Computed values

CrBe2 (space group P63/mmc) / r2SCAN meta-GGA / vibrational free energy (50 K) 83 meV/atom / vibrational free energy (100 K) 82 meV/atom / vibrational free energy (200 K) 78 meV/atom / vibrational free energy (298 K) 68 meV/atom / vibrational free energy (600 K) 4 meV/atom / vibrational free energy (1000 K) -134 meV/atom
Ba2Bi2O5(011) (P21/c)/RbH(100) (Fm-3m) interface / r2SCAN+rVV10 / work of separation 0.37 J/m² / shortest distance across 2.67 Å / interface dipole 0.36 eV